First-principles data

[DFT-r2SCAN] (100)-oriented Ag₄Al₅ surface in P1̄, d_slab = 8.1 Å: surface energy = 1.0 J/m2
[r²SCAN+rVV10] Rb2HgZn2GeTe6 in P21, (10-2) surface: surface energy = 0.2 J/m2
[DFT-r2SCAN] L12 Fe3Pt in Pm-3m, (221) surface: surface energy = 2.1 J/m2
[DFT-r2SCAN] LuRh3C in Pm-3m, (111) surface: surface energy = 2.0 J/m2